According to r2SCAN+rVV10 shifted to the HSE06 gap, Rb3Cd2Cl4F3 in Imm2 has a direct optical absorption onset E_onset at 1 μm⁻¹ of 5.45 eV, a calculated onset energy in excess of the band gap E_g of 0.65 eV, a direct optical absorption onset E_onset at 10 μm⁻¹ of 6.43 eV, an α at 589 nm (direct transitions only) of 0.00 per μm and an ideal solar cell efficiency for a 0.5 μm thick absorber with direct absorption only of 0.0 %.
At the DFT-PBEsol level, La2GaSn2Ge in P-6m2 shows a K_0 of 62 GPa.
According to DFT (r2SCAN), Lu5Si3B in P63/mcm has a small-sphere absorption in water over the 400–700 nm range of 17 μm²/μm³ and a small-sphere absorption in water over the 700–1350 nm range of 6.7 μm²/μm³.
According to DFT (r2SCAN), KLi6RhO6 in R-3m has an absorptive part of the interband relative permittivity at 3 eV of 0.17 and an absorptive part of the interband relative permittivity at 5 eV of 3.8.
According to DFT-PBEsol, Ba2SrNa in Cmmm (in the unit cell of Ba2SrCa) (remark: doubtful) has an average Fermi velocity of 2.772 10⁵ m/s.
At the r2SCAN and r2SCAN+rVV10 level, Ba3As2P in P-62m (remark: signs depend on the cell's orientation) shows a r11 Pockels coefficient of 0.01 pm/V.
According to r2SCAN+D4, SbAsTeSe2 in R3m has a barrier height for layer gliding of 2.01 meV/Å² and an interlayer sliding barrier (at the harder gap if there are two) of 2.01 meV/Å².
According to r2SCAN+rVV10, Na3Sr3Sb2P in P-62m has an electron effective mass of 0.37 m0.